Computed values

When a (1 0 0)-oriented surface of PoGa$_{2}$Se$_{4}$ in I4/m, tetragonal (7.5-Å-thick slab) is calculated with HSE, the computed lowest direct bandgap is 2.348 eV.